First-principles data

RhAl₄F₁₅ [No. 167]; HSE06; calculated band-gap energy: 4.70 eV
Sc4ZrN4 [I4/m]; r²SCAN; abs(C_Q) for Zr: 81.5 MHz; highest-frequency Zr NQR line: 24.4 MHz; electric field gradient V_zz at N: -0.67 ×10²¹ V/m²; N quadrupolar asymmetry parameter η_Q: 0.11; abs(C_Q) for N: 0.329 MHz; highest-frequency N NQR line: 0.256 MHz
NiVGe [No. 62]; r²SCAN; site-averaged V spin moment (incl. induced contributions): 1.87 Bohr magnetons
PtLaSb [No. 194]; r2SCAN+rVV10 (remark: metallic, and in good metals electrons carry most of the heat); bulk modulus divided by modulus of rigidity: 2.88; v_l: 3.80 km/s; transverse elastic wave velocity v_t: 1.85 km/s; mean sound speed: 2.08 km/s; Debye temperature T_D: 211 K; κ_ph,min: 0.49 W/(m·K)
Zr₂MnSe₄ [No. 12]; r²SCAN; stiffness coefficient c44: 34.3 GPa; stiffness coefficient c55: 28.7 GPa; stiffness coefficient c66: 47.6 GPa; stiffness coefficient c15: -2.3 GPa; stiffness coefficient c25: -1.7 GPa; stiffness coefficient c35: 0.3 GPa
RhCoLa₆ [No. 148]; r²SCAN; Drude plasma frequency: 2.48 eV; rms band velocity at the Fermi level: 2.97 ×10⁵ m/s; figure of merit ρ_0λ: 25.2 ×10⁻¹⁶ Ω m²; lowest plasma frequency ω_p: 2.47 eV; largest intraband plasma frequency: 2.50 eV; best-axis ρλ: 24.9 ×10⁻¹⁶ Ω m²
NiO₄F₂ [No. 29]; r2SCAN+rVV10 and HSE06; centre of the most intense infrared absorption band: 495 cm-1; I_IR of the strongest band: 189 km/mol; total infrared absorption intensity: 1059 km/mol; highest polar longitudinal optical phonon frequency: 1532 cm-1
PbSn₂Si₅ [No. 111], same cell size and shape as Sn₂GeSi₅; PBEsol; lowest zone-center optical phonon frequency (negative if imaginary): 33.89 cm-1